DFT results

r2SCAN run on Ga4As3Sb [Amm2, orthorhombic] finished: calculated energy gap = 0.15 eV; vs measured: GaAs0.75Sb0.25 (alloy, F-43m): band gap 1.08 eV (film, 300 K, photoemission)
r2SCAN+rVV10 run on WO3 [P31c, trigonal] finished: formation energy per atom = -2.31 eV per atom; vs measured: WO3 (monoclinic, P21/c): formation enthalpy -842.7 kJ/mol (298 K)
HSE06 run on TiPt3Ag2 [Cmmm, orthorhombic] finished: B0 = 165 GPa
r2SCAN+rVV10 run on a-HfO2-Ta2O5-SiO2 (molar ratio 67.9:23.5:8.6) (remark: a learned potential made the glass) finished: mass density (ρ) = 8.260 g/cc, Young's modulus of elasticity = 116.431 GPa, mean cationic coordination number ⟨CN⟩ = 5.984, bond length (mean) = 2.035 Å, formation energy E_f = -3.377 eV per atom
MACE-MPA-0 (machine-learned potential) run on V9Te2Se6 [P1, triclinic] finished: V/N = 18.4 Å3/atom
r2SCAN + SOC run on Cs3IrH6 [Fm-3m, cubic] finished: spin-orbit split-off energy = 0.60 eV, valence-band spin splitting = 0.00 meV, valence-band spin-splitting constant = 0.00 eV Å, spin-orbit-induced spin splitting in the conduction band = 0.00 meV, linear spin-splitting coefficient of the conduction band = 0.00 eV Å
r2SCAN+rVV10 run on Sb16Se21S3 [P-1, triclinic] finished: stiffness matrix element C45 = -4.1 GPa, stiffness matrix element C46 = 0.0 GPa, stiffness matrix element C56 = -0.1 GPa
SevenNet-0 (machine-learned potential) run on SrIr2In2 [P4/nmm, tetragonal], neutral vacant iridium site (4-fold site), 30-atom supercell, referenced to the pure elements finished: E_f = -0.46 eV
r2SCAN run on Ag5Al [Pmmn] finished: PDOS(EF) of silver 4d orbitals per eV per atom of Ag = 0.054, PDOS(EF) of aluminum 3p orbitals per eV per atom of Al = 0.61
PBEsol run on PtRhCo8 [P21/m, monoclinic], 2:2 superlattice finished: Rh–neighbour distance averaged over the 12 closest atoms = 2.523 Å, Pt–neighbour distance averaged over the 12 closest atoms = 2.544 Å
r2SCAN+U+rVV10 run on MnFe2O4 [P-3m1] finished: largest site-resolved magnetic moment = 4.09 μ_B, μ_0M_s = 0.00 T, E(lowest non-FM order) − E(FM) = -214.6 meV per magnetic atom; vs measured: MnFe2O4 (spinel, Fd-3m): ordered moment 4.6 μB (powder, for Mn, 4.2 K, mean over tetrahedral A site, about 81% Mn, rest Fe, neutron diffraction), saturation magnetisation 0.503 T (298 K)
r2SCAN run on Sc4Ru7Ge6(211) surface [Im-3m, cubic] finished: surface energy γ = 1.79 J m-2
SG4 run on Sr2Rh4CuSb3 [P-4m2, tetragonal] finished: calculated energy gap = 0.00 eV
PBEsol run on ScMnGe [Pnma] finished: total magnetic moment per atom = 0.00 μB per atom
r2SCAN run on Sc4FeAu3 [P4/mmm, tetragonal] finished: calculated density = 9.19 g/cc
r2SCAN run on LaPdSi2 [Cmcm, orthorhombic] finished: imaginary part of the interband dielectric function at 0.5 eV = 46, imaginary part of the interband dielectric function at 0.75 eV = 29, imaginary part of the interband dielectric function at 1 eV = 24, imaginary part of the interband dielectric function at 1.25 eV = 21, imaginary part of the interband dielectric function at 1.5 eV = 19, imaginary part of the interband dielectric function at 2 eV = 15
HSE06 run on Zn2Si2As3P(110) surface [C2, monoclinic], terminated by half a plane of Zn, with As beneath, from the bulk band edges finished: valence band maximum below the vacuum level = 5.55 eV
r2SCAN+rVV10 run on K2U2NpS6 [C2/m, monoclinic] finished: Fermi-level DOS including spin-orbit effects = 0.22 per eV per atom
r2SCAN run on NiPdPtAl [Pmmm] finished: μ_Ni = 0.66 μ_B, μ_Pd = 0.13 μ_B, μ_Pt = 0.13 μ_B
r2SCAN+rVV10 run on C28H28N2Ni2O14 [P-1, triclinic] finished: formation energy per atom = -0.44 eV per atom
r2SCAN+U+rVV10 run on NiC4O4·4H2O [C2/c] finished: energy offset ΔE to the next same-spin valence band = 0.01 eV
r2SCAN run on CaTiN2 [Cmc21, orthorhombic] (remark: −0.61 eV and −0.47 eV on other faces) finished: hydrogen adsorption energy calculated with the r²SCAN functional = -0.18 eV
PBEsol run on MnPt2Ag [P2/m, monoclinic], substitutional copper on the platinum site, substitution level 1/16 finished: density of states within about 0.4 eV of the Fermi energy = 0.655 states/eV per atom, net spin magnetic moment per cell = 0.000 μ_B, maximum local spin moment = 3.401 μ_B
r2SCAN run on EuSnF7 [P21/c, monoclinic] finished: dNN(Sn–F) = 1.97 Å, dNN(Eu–F) = 2.23 Å